double perovskite Ba₂YbRuO₆
functional: r2SCAN
degree of spin polarisation of a current flowing in the best direction: 0.0 %
maximum altermagnetic splitting ΔE_max: 0.00 eV
average altermagnetic spin splitting: 0.000 eV

pyrite-type MnTe₂
functional: r2SCAN+rVV10
degree of spin polarisation of a current flowing in the best direction: 15 %
maximum altermagnetic splitting ΔE_max: 0.27 eV
average altermagnetic spin splitting: 0.050 eV
energy gain of the most stable altermagnetic configuration over the lowest non-altermagnetic one: 0.0 meV per magnetic atom

double perovskite Cs₂NaFeCl₆
functional: r2SCAN+U+rVV10
degree of spin polarisation of a current flowing in the best direction: 0.0 %
maximum altermagnetic splitting ΔE_max: 0.00 eV
average altermagnetic spin splitting: 0.000 eV

copper manganese indium telluride (CuMnInTe₃) (Cc)
functional: r2SCAN
degree of spin polarisation of a current flowing in the best direction: 0.0 %
maximum altermagnetic splitting ΔE_max: 0.00 eV
average altermagnetic spin splitting: 0.000 eV
energy gain of the most stable altermagnetic configuration over the lowest non-altermagnetic one: -2.5 meV per magnetic atom

FeVO3(OH) (Cc)
functional: r2SCAN+U
degree of spin polarisation of a current flowing in the best direction: 0.0 %
maximum altermagnetic splitting ΔE_max: 0.00 eV
average altermagnetic spin splitting: 0.000 eV
energy gain of the most stable altermagnetic configuration over the lowest non-altermagnetic one: -3.4 meV per magnetic atom

iron tungsten chloride (FeWCl₇) (Ama2)
functional: r2SCAN+rVV10
degree of spin polarisation of a current flowing in the best direction: 0.0 %
maximum altermagnetic splitting ΔE_max: 0.00 eV
average altermagnetic spin splitting: 0.000 eV
energy gain of the most stable altermagnetic configuration over the lowest non-altermagnetic one: 0.0 meV per magnetic atom

barium chromium ruthenium hydride (BaCrRuH₇) (P4₂/mmc)
functional: r2SCAN
degree of spin polarisation of a current flowing in the best direction: 0.0 %
maximum altermagnetic splitting ΔE_max: 0.00 eV
average altermagnetic spin splitting: 0.000 eV
energy gain of the most stable altermagnetic configuration over the lowest non-altermagnetic one: -29.8 meV per magnetic atom

strontium copper fluoride (SrCuF₄) (Cmc2₁)
functional: r2SCAN
degree of spin polarisation of a current flowing in the best direction: 0.0 %
maximum altermagnetic splitting ΔE_max: 0.00 eV
average altermagnetic spin splitting: 0.000 eV
energy gain of the most stable altermagnetic configuration over the lowest non-altermagnetic one: -19.3 meV per magnetic atom

intermetallic YCoGa (Pnma)
functional: r2SCAN
degree of spin polarisation of a current flowing in the best direction: 16 %
maximum altermagnetic splitting ΔE_max: 0.34 eV
average altermagnetic spin splitting: 0.046 eV
energy gain of the most stable altermagnetic configuration over the lowest non-altermagnetic one: 17.7 meV per magnetic atom

cesium chromium chloride (Cs₂CrCl₄) (Cmce)
functional: r2SCAN+U+rVV10
degree of spin polarisation of a current flowing in the best direction: 0.0 %
maximum altermagnetic splitting ΔE_max: 0.00 eV
average altermagnetic spin splitting: 0.000 eV
energy gain of the most stable altermagnetic configuration over the lowest non-altermagnetic one: -71.0 meV per magnetic atom

Cs₂AgFeCl₆ double perovskite
functional: r2SCAN+U
degree of spin polarisation of a current flowing in the best direction: 0.0 %
maximum altermagnetic splitting ΔE_max: 0.00 eV
average altermagnetic spin splitting: 0.000 eV

VClF₂ (P4₂/mnm)
functional: r2SCAN
degree of spin polarisation of a current flowing in the best direction: 0.0 %
maximum altermagnetic splitting ΔE_max: 0.00 eV
average altermagnetic spin splitting: 0.000 eV
energy gain of the most stable altermagnetic configuration over the lowest non-altermagnetic one: -136.9 meV per magnetic atom